First-principles data

DFT-r2SCAN run on C in the W matrix (T = 700 K) finished: free energy of segregation to grain boundaries = -2.792 eV, segregation energy at the deepest site = -3.381 eV, volume added per dissolved atom = 8.382 Å³
DFT-HSE06 run on GeZr3 [Pm-3m, No. 221] finished: density of states within about 0.2 eV of the Fermi level = 0.638 states/eV per atom, mean Fermi velocity = 4.376 10⁵ m/s
HSE06 + SOC run on O4PtTi [I41md, No. 109], holes finished: highest power factor over relaxation time (300 K) = 11 ×10¹⁰ W/(m K² s), highest power factor over relaxation time (600 K) = 21 ×10¹⁰ W/(m K² s), highest power factor over relaxation time (900 K) = 26 ×10¹⁰ W/(m K² s)
DFT-r2SCAN run on AuHfRh2 [P4/mmm, No. 123] finished: elastic constant (C11) = 320 GPa, elastic constant (C12) = 159 GPa, elastic constant (C13) = 173 GPa, elastic constant (C33) = 323 GPa, elastic constant (C44) = 133 GPa, elastic constant (C66) = 126 GPa
r2SCAN with HSE06's shift run on amorphous As19Ge9S72 (remark: a learned potential made the glass) finished: refractive index at 1550 nm = 2.230
r2SCAN+rVV10 run on Bi2Sb2Se3Te3 [R3m, No. 160] finished: bulk modulus = 32 GPa
DFT-r2SCAN run on lithium carbide [Immm, No. 71] finished: electron Frohlich coupling = 1.81, electron polaron binding = 122 meV, electron polaron mass = 0.85 m_e, hole Frohlich coupling = 3.62, hole polaron binding = 251 meV, hole polaron mass = 5.6 m_e
r2SCAN+rVV10 run on C3H7ClOSn [P21/c] finished: electron density of states mass = 2.6 m_e, effective density of conduction states at 300 K = 1e+20 per cm³, distance to the next conduction band = 0.19 eV, hole mass = 4.8 m_e, hole density of states mass = 4.5 m_e, effective density of valence states at 300 K = 2.4e+20 per cm³
DFT-r2SCAN run on MnS2Se2V2 [C2/m, No. 12], 600 K finished: lattice thermal conductivity (a) = 1.5 W/(m K), lattice thermal conductivity (b) = 2.5 W/(m K), lattice thermal conductivity (c) = 2.0 W/(m K)
DFT-r2SCAN run on Ir5V3 [Amm2, No. 38] finished: states at Fermi level with spin-orbit coupling = 0.52 per eV per atom, cohesive energy with spin-orbit coupling = 6.28 eV/atom
HSE06 + SOC run on Ca3Zr2O7 [Cmcm], electrons finished: highest power factor over relaxation time (with a coefficient of at least 100 microvolt per K, 600 K) = 14 ×10¹⁰ W/(m K² s)
DFT-r2SCAN run on AgCl3Na2 [Immm, No. 71], (001) in-plane biaxial strain of +2% finished: lowest optical phonon at the zone centre (negative if imaginary) = 55.84 cm⁻¹
DFT-r2SCAN run on CaIn3La5 [P-62m, No. 189] finished: mean Bader charge (Ca) = 1.20 e, mean Bader charge (La) = 0.92 e, mean Bader charge (In) = -1.93 e
DFT-r2SCAN run on Co2Ge4La3 [C2/m, No. 12] finished: elastic constant (C46) = 0.8 GPa
HSE06 + SOC run on BeMgP4Sn2 [I-4, No. 82] finished: undoped conductivity over relaxation time (a, 900 K) = 0.00011 ×10¹⁸ per Ω m s, undoped conductivity over relaxation time (c, 900 K) = 6.2e-05 ×10¹⁸ per Ω m s
AFQMC on cohesion (against r2SCAN+rVV10) run on GeIn2Te [I-42d, No. 122] finished: correction by AFQMC to the cohesive energy = -0.08 eV per atom